Computed values

Compound  Symmetry  Functional  Result
γ-manganese dioxide  C2/m  r²SCAN  unit cell volume (18 atoms) 172.8 Å³
UCoC2  P4/nmm  r²SCAN  unit-cell volume (8 atoms) 88.32 Å³
Hf$_3$CN$_2$  P2$_1$/m  PET-OMAD-S (machine-learned potential)  cell volume (12 atoms) 139.9 Å³; volume per atom 11.66 Å³
molybdenum trichloride  R32  r2SCAN+U+rVV10  unit cell volume (hexagonal axes, Z = 6) 569.3 Å³
Cd$_2$K$_3$Cl$_7$  I4/mmm  SevenNet-0 (machine-learned potential)  unit cell volume (24 atoms) 724.7 Å³; volume per atom 30.19 Å³
InPd$_3$La$_2$Ge$_4$  P$\bar{4}$m2  r²SCAN  volume of the unit cell 203.5 Å³; number of atoms in the cell 10
ZnNaP  P$\bar{6}$m2  HSE  volume of the unit cell (Z = 1) 63.21 Å³
MoTaC$_2$  R$\bar{3}$m  MACE-MPA-0 (machine-learned potential)  cell volume V (hexagonal axes) 130.6 Å³; number of atoms in the cell 12; volume per atom 10.88 Å³